[DFT (r2SCAN)] Sr5Ni2Bi (I4/mcm, #140): E_f = -0.3 eV per atom
[PET-OMAD-S (machine-learned potential)] chalcopyrite cadmium tin arsenide (I-42d, #122): E_f = -0.1 eV per atom [lab value: formation enthalpy = -0.157 eV/atom]
[DFT (PBEsol)] In2GaSb3 (P3m1, #156): E_f = -0.1 eV per atom
[PET-OMAD-S (machine-learned potential)] ordered Mg0.5Hg0.5SnSe2 (P2/m, #10): E_f = -0.5 eV per atom